First-principles data

Within B3PW91, AlZn₂CuS₄ [I-4] is found to have a unit cell volume (16 atoms) of 309.8 Å³.
Within SevenNet-0 (machine-learned potential), ThNa₂P₂ [P-3m1] is found to have a unit cell volume (Z = 1) of 122.3 Å³.
Within r2SCAN, NaCaPtH6 [F-43m] is found to have a unit cell volume (Z = 4) of 372.6 Å³ and a volume per atom of 10.35 Å³.
SnZr₂Ba₃O₉ [Cmmm] was studied in PBE, where its unit cell volume equals 447.4 Å³ and its number of formula units Z equals 2.
Ag [Cm] was studied in r2SCAN+rVV10, where its unit cell volume equals 2074 Å³ and its number of atoms in the cell equals 118.
Within r2SCAN+U, Pu₂LuO₆ [Immm] is found to have a unit cell volume (18 atoms) of 225.7 Å³ and a volume per atom of 12.54 Å³.
In₂IrLi [Fm-3m] was studied in PET-MAD-S 1.6 (machine-learned potential), where its unit cell volume equals 271.6 Å³ and its number of atoms in the cell equals 16.
Within MS2, Heusler AlVMn₂ [Fm-3m] is found to have a unit cell volume (16 atoms) of 193.9 Å³ and a volume per atom of 12.12 Å³.
PdCo₂Si₆ [P-3m1] was studied in PBE, where its unit cell volume equals 124.9 Å³ and its number of atoms in the cell equals 9.
AgCuNa₄Sb₂ [Pmma] was studied in r2SCAN+rVV10, where its unit cell volume equals 396.8 Å³ and its number of formula units Z equals 2.
Heusler SnRh₂Mn [Fm-3m] was studied in PBE, where its unit cell volume (16 atoms) equals 249.2 Å³.
Lu₃CP [Cmcm] was studied in HSE06, where its unit cell volume equals 387.1 Å³ and its number of atoms in the cell equals 20.
CdAg₂GeS₄ [Pna2₁] was studied in r2SCAN, where its unit cell volume equals 737.9 Å³, its number of atoms in the cell equals 32 and its volume per atom equals 23.06 Å³.
diamond-cubic Ge was studied in PBEsol, where its unit cell volume (8 atoms) equals 182.7 Å³.
6R-CaGe₂ [R-3m] was studied in r2SCAN, where its unit cell volume (hexagonal axes, Z = 6) equals 420.8 Å³ and its volume per atom equals 23.38 Å³.
Within MACE-MPA-0 (machine-learned potential), Ba4Fe [Pm-3m] is found to have a unit cell volume of 259.8 Å³ and a number of formula units Z of 1.
Zn₃PI₃ [Pm] was studied in PBEsol, where its unit cell volume (7 atoms) equals 202.6 Å³ and its volume per atom equals 28.95 Å³.
Within r2SCAN, NaI [Fm-3m] is found to have a unit cell volume (Z = 4) of 267.9 Å³.
altaite (PbTe) was studied in PBE, where its unit cell volume (Z = 4) equals 286.5 Å³.
ScNi3B2 [P6/mmm] was studied in PET-OMat-S (machine-learned potential), where its unit cell volume equals 62.71 Å³, its number of formula units Z equals 1 and its volume per atom equals 10.45 Å³.
Mo(OH)₃·H₂O [Pc] was studied in r2SCAN+U+rVV10, where its unit cell volume equals 162.0 Å³, its number of formula units Z equals 2 and its volume per atom equals 8.100 Å³.
Within r2SCAN+rVV10, FeSI [I2₁2₁2₁] is found to have a unit cell volume of 354.1 Å³ and a number of atoms in the cell of 12.
Within MACE-MPA-0 (machine-learned potential), Sb₄AlNAs₄ [I-4] (remark: doubtful: it relaxed to a cell whose proportions differ from the given one's by over 8%) is found to have a unit cell volume of 543.6 Å³ and a number of formula units Z of 2.
Within r2SCAN, Bi₂Se₃ [P-42₁c] is found to have a unit cell volume (20 atoms) of 677.5 Å³.